compound & symmetry & system & method & remark & result \\
\hline
strontium copper silicide SrCu2Si2 & I4/mmm, tetragonal & (103) surface plane & r2SCAN & - & E_vac − EF 3.49 eV \\
tantalum niobium germanide Ta2NbGe & Cmcm, orthorhombic & - & r2SCAN & - & ε1 at 633 nm 3.5; imaginary part of the dielectric function at 633 nm 24 \\
calcium lanthanum aluminum oxide CaLaAlO4 & P212121, orthorhombic & - & DD-RSH-CAM with spin-orbit coupling & - & calculated Eg^dir − Eg (DD-RSH-CAM) 0.00 eV \\
MnNi4Ga3 & R-3m & - & r2SCAN & - & formation enthalpy -0.37 eV per atom \\
Sn2Ti6ON & C2/m, monoclinic & - & r2SCAN & - & D(EF) with spin-orbit interaction 0.66 per eV per atom \\
Zn2Cd6SSe7 & P3m1, trigonal & neutral Va_Cd (site 4 of 6), 48-atom host supercell & r2SCAN & doubtful & total spin magnetic moment of the cell 0.286 μB; largest atomic spin magnetic moment 0.066 μB \\
Cu2ZnGeTe4 & I-4 & Zn on Cu's site, site 2a at 0 0 0, in the growth that favours it most & r2SCAN+rVV10 with HSE06 band edges & further charges may be stable & defect formation energy at the valence band maximum (q = +1) 0.14 eV \\
Sn5Se4Te & Immm, orthorhombic & - & r2SCAN & - & theoretical density 6.088 g/cm³; mean NN distance 3.014 angstrom; unit-cell parameter a 4.305 angstrom; b 6.109 angstrom; lattice parameter c 21.51 angstrom; avg. NN distance at the Sn site (6 neighbors) 3.048 angstrom \\
MoRu4Ge3 & I4/mmm & - & PBEsol+DMFT & - & largest lasting magnetic moment of any d shell in the paramagnetic regime 0.928 μB; maximum equal-time d-shell moment 1.953 μB; quasiparticle mass renormalization 1.601 \\
CaBiB2O6 & R-3, rhombohedral & - & r2SCAN & - & me* (∥ ab) 1.2 mₑ; me*[001] 28 mₑ \\
francium ruthenium chloride FrRuCl6 & R-3, rhombohedral & - & r2SCAN & not the ground state & formation enthalpy -1.11 eV per atom \\
AgI3O8 & Pnc2 & interstitial O, in equilibrium with the phases into which the crystal would decompose & r2SCAN with HSE06 band edges & - & defect formation energy at the valence band maximum (q = +1) 0.30 eV; defect formation energy at the valence band maximum (q = -1) 2.37 eV; defect formation energy at the valence band maximum (q = -2) 3.93 eV \\